Simulation summary

r2SCAN run on orthorhombic inverse perovskite Ca3GeO [Pnma, orthorhombic] finished: energy above hull = 0.0 meV/atom, cohesive energy = 4.34 eV/atom, density = 3.32 g/cm³
HSE06 run on MgMn2Si4O12 [C2] finished: computed least direct gap = 3.31 eV
r²SCAN+rVV10 with HSE06 band edges run on 4H-SnS2, Nb atom occupying a Sn lattice site finished: transition level above valence band (+1/0) = 1.22 eV, transition level below conduction band (+1/0) = 0.93 eV, transition level above valence band (0/-1) = 2.06 eV, transition level below conduction band (0/-1) = 0.09 eV
r²SCAN+U run on VP4O12 [Pbcn, orthorhombic] finished: net moment = 0.06 μB/atom